Simulation summary

Compound  Space group  Theory  Remark  Formation energy referenced to the Pm-3n phases of Nb₃Te and Nb₃S [meV/atom]
ordered Nb₃Te₀.₅S₀.₅  Pm-3  DFT-r2SCAN  doubtful: the cell and its end members may not have kept one structure  45.83